DFT results

With AMSET (on r2SCAN's bands), we obtain for KBO2 (R-3c) (wavelength: 200, thickness: 1200, diameter: 40, bias: 3, gap: HSE06, bands: semilocal) an electron mobility in the photodiode of 12.0 cm²/(V s) and a mobility μ_p of holes in the photodiode material of 0.8 cm²/(V s).
With AMSET (on HSE06's bands), we obtain for SrPb4Te5 (Immm) (wavelength: 850, thickness: 600, diameter: 5, bias: 1.2, gap: HSE06, bands: hse06) an electron mobility in the photodiode of 410.7 cm²/(V s) and a mobility μ_p of holes in the photodiode material of 162.1 cm²/(V s).
Calculations on CdSn2O5 (#63) (wavelength: 355, thickness: 2000, diameter: 50, bias: 3, gap: HSE06, bands: semilocal) with AMSET (on r2SCAN's bands) yield an electron mobility in the photodiode of 215.5 cm²/(V s) and a mobility μ_p of holes in the photodiode material of 11.7 cm²/(V s).